| Crystal | Space group | System | Functional | Remark | Result |
|---|---|---|---|---|---|
| ScY$_2$CaSe$_4$ | P2/m | - | DFT (r2SCAN) | - | B$_0$ 75 GPa |
| Sr4CoMn2O9 | P1 | - | r²SCAN+U | - | electron density-of-states effective mass 11 mₑ; effective density of states in the conduction band at room temperature 9.5e+20 cm⁻³; separation between the lowest conduction band and the next one of the same spin 0.00 eV; absolute energy difference between the majority- and minority-spin conduction band edges 0.00 eV; m$_h$* 7.9 mₑ; valence-band density-of-states effective mass 7.2 mₑ |
| GaAlNAs | P2221 | - | DFT-PBEsol | - | Debye temperature (elastic) 406.3 K |
| BiLa$_6$Sb$_2$Se$_3$ | C2/m | - | r²SCAN+rVV10 | - | elastic stiffness constant C$_{11}$ 148 GPa; elastic stiffness constant C$_{12}$ 20.9 GPa; elastic stiffness constant C$_{13}$ 23.4 GPa; elastic stiffness constant C$_{22}$ 110 GPa; elastic stiffness constant C$_{23}$ 64.0 GPa; elastic stiffness constant C$_{33}$ 106 GPa |
| Cu$_2$LaBaSi$_2$ | P-3m1 | - | DFT (r2SCAN) | - | mean Bader effective charge Q$_B$ of Ba 1.24 e; mean Bader effective charge Q$_B$ of La 1.56 e; mean Bader effective charge Q$_B$ of Cu -0.49 e; mean Bader effective charge Q$_B$ of Si -0.91 e |
| NpPaO$_6$ | I4/mmm | Mössbauer signal from 237Np nuclei | DFT (r2SCAN) | - | isomer shift at Np nuclei (NpAl$_2$ standard) -81 mm/s; eQV_zz(Np) -97.69 mm/s; principal EFG component V$_{zz}$ at the Np site -49.9 ×10²¹ V/m²; asymmetry parameter of the electric field gradient at Np 0.00 |
| Tl$_2$BaC$_2$O$_6$ | R-3m | - | DFT (r2SCAN) | - | nearest-neighbour C–O distance 1.29 angstrom; nearest-neighbour Ba–O distance 2.64 angstrom; nearest-neighbour Tl–O distance 2.99 angstrom |
| CdMg$_2$K$_3$Cl$_9$ | P-3m1 | - | hybrid DFT (HSE06) | - | calculated E$_{gap}$ 4.87 eV |
| AgSrP | P6$_3$/mmc | same cell size and shape as BaAgP | hybrid DFT (HSE06) | - | avg. NN distance r$_{NN}$ 2.876 angstrom; average nearest-neighbor distance at the 12-coordinate Sr site 3.427 angstrom |
| Zn$_2$Pt$_3$La | P6/mmm | - | DFT (r2SCAN) | metallic, and in good metals electrons carry most of the heat | ratio of bulk modulus to shear modulus 2.15; longitudinal sound velocity v$_L$ 4.36 km/s; shear wave velocity 2.34 km/s; average acoustic velocity 2.61 km/s; Debye temperature θ$_D$ 297 K; minimal lattice thermal conductivity (k$_{min}$) 0.73 W/(m K) |
| Bi$_2$SnSr$_2$ | Immm | - | DFT-PBEsol | - | B$_0$ 39 GPa |
| Ba3Nb2O2(PO4)4 | P-1 | Ti on Nb's site | r²SCAN with HSE06 band edges | - | FWHM at room temperature of the luminescence from electron capture by a centre of charge 0 0.85 eV |
| wurtz-stannite ZnCu$_2$SiS$_4$ | - | 5 GPa | DFT-PBEsol | - | lowest zone-centre optic mode frequency (negative when imaginary) 57.68 cm⁻¹; direction-averaged optical dielectric constant 7.729; polarization-averaged long-wavelength refractive index 2.780 |
| ScTbGe | I4/mmm | - | DFT (r2SCAN) | - | B$_0$ 76 GPa |
| BaAg2Au3 | Cmcm | - | DFT (r2SCAN) | - | nearest-neighbour Ag–Au distance 2.77 angstrom; nearest-neighbour spacing d(Au–Au) 2.80 angstrom; nearest-neighbour Ba–Au distance 3.40 angstrom |
| Pt$_3$Rh$_3$V$_2$ | P-6m2 | - | DFT (r2SCAN) | - | nearest-neighbour V–Rh distance 2.67 angstrom; nearest-neighbour V–Pt distance 2.68 angstrom |